DFT results

Pd_Co at the 7-fold CoSi2(001)/Si(001) interface, 1.69·10¹⁴ at./cm² by HSE06 (remark: the contact is strongly strained; an idealized interface; the same calculation in r2SCAN failed its lab check) -> energy relative to the main interface site (in place of Co, in the first atomic layer of CoSi2) 0.00 eV, energy relative to the main interface site (in place of Co, in the interior of CoSi2) 0.70 eV
Co impurity at the Ni site of the NiSi2(110)/Si(110) heterointerface, 1.59·10¹⁴ at./cm² by HSE06 (remark: an idealized interface; the same calculation in r2SCAN failed its lab check) -> energy relative to the main interface site (in place of Ni, in the second atomic layer of NiSi2) 0.00 eV, energy relative to the main interface site (in place of Ni, in the interior of NiSi2) -0.12 eV
Si(111)/NiSi(100) heterointerface with Ga atoms occupying Si sites, 1.3·10¹⁴ at./cm² by HSE06 (remark: the contact is strongly strained; an idealized interface; the same calculation in r2SCAN failed its lab check) -> energy relative to the main interface site (in place of Si, in the interior of Si) 1.18 eV, energy relative to the main interface site (in place of Si, in the third atomic layer of Si) 0.45 eV, energy relative to the main interface site (in place of Si, in the second atomic layer of Si) 0.00 eV, energy relative to the main interface site (in place of Si, in the second atomic layer of NiSi) -0.05 eV, energy relative to the main interface site (in place of Si, in the interior of NiSi) 0.36 eV
Te in place of Si at the interface of SiO2 on Si(001), rough model, 1.69×10¹⁴ per cm² by r²SCAN (remark: energies inside the oxide are probably several eV too high; a lone dopant may differ; an idealized interface; this method failed its lab check) -> energy relative to the main interface site (in place of O, in the interface) -0.07 eV, energy relative to the main interface site (in place of O, in the interior of SiO2) 0.30 eV, energy relative to the main interface site (in place of Si, in the interior of SiO2) 6.49 eV
Mo in place of Pt at the interface of PtSi(001) on Si(001), 0.84×10¹⁴ per cm² by HSE06 (remark: an idealized interface; the same calculation in r2SCAN failed its lab check) -> energy relative to the main interface site (in place of Pt, in the fourth atomic layer of PtSi) 0.00 eV, energy relative to the main interface site (in place of Pt, in the interior of PtSi) -0.29 eV
Si(001)/NiSi(010) heterointerface with Te atoms occupying Si sites, 1.69·10¹⁴ at./cm² by r²SCAN (remark: a nearly equal site gives another shift; a lone dopant may differ; an idealized interface; this method failed its lab check) -> energy relative to the main interface site (in place of Si, in the interior of NiSi) 1.51 eV
substitutional B on Ge or Si sites at the Si0.5Ge0.5/Si(110) interface, 1.19·10¹⁴ at./cm² by r²SCAN (remark: the alloy is an ordered stand-in) -> energy relative to the main interface site (in place of Si, in the interior of Si) 0.22 eV, energy relative to the main interface site (in place of Si, in the fifth atomic layer of Si) 0.20 eV, energy relative to the main interface site (in place of Si, in the third atomic layer of Si) 0.16 eV, energy relative to the main interface site (in place of Si, in the first atomic layer of Si) 0.04 eV, energy relative to the main interface site (in place of Si, in the first atomic layer of Si0.5Ge0.5) 0.02 eV, energy relative to the main interface site (in place of Si, in the second atomic layer of Si0.5Ge0.5) 0.00 eV
Li as an interstitial at the interface of SiO2 on Si(001), graded model, 1.69×10¹⁴ per cm² by r²SCAN (remark: energies inside the insulator are largely the cost of charging the slab; a lone dopant may differ; an idealized interface; this method failed its lab check) -> energy relative to the main interface site (as an interstitial, in the interior of Si) 1.10 eV, energy relative to the main interface site (as an interstitial, in the interface) 0.00 eV, energy relative to the main interface site (as an interstitial, in the interior of SiO2) 1.59 eV
Sn in place of Ga or In at the interface of In0.5Ga0.5P on GaAs(001), 1.56×10¹⁴ per cm² by r²SCAN -> energy relative to the main interface site (in place of Ga, in the interior of In0.5Ga0.5P) 0.09 eV
O_i at the C54-TiSi2(311)/Si(111) interface, 1.3·10¹⁴ at./cm² by r²SCAN (remark: the contact is strongly strained; an idealized interface; this method failed its lab check) -> energy relative to the main interface site (as an interstitial, in the interior of Si) 0.64 eV, energy relative to the main interface site (as an interstitial, in the interface) 0.00 eV, energy relative to the main interface site (as an interstitial, in the interior of C54-TiSi2) 1.80 eV
Se in place of Si at the interface of C54-TiSi2(311) on Si(111), 1.3×10¹⁴ per cm² by r²SCAN (remark: the contact is strongly strained; an idealized interface; this method failed its lab check) -> energy relative to the main interface site (in place of Si, in the interior of Si) 2.00 eV, energy relative to the main interface site (in place of Si, in the third atomic layer of Si) 1.05 eV, energy relative to the main interface site (in place of Si, in the second atomic layer of Si) 0.18 eV, energy relative to the main interface site (in place of Si, in the first atomic layer of Si) 0.65 eV, energy relative to the main interface site (in place of Si, in the first atomic layer of C54-TiSi2) 0.00 eV, energy relative to the main interface site (in place of Si, in the interior of C54-TiSi2) 0.58 eV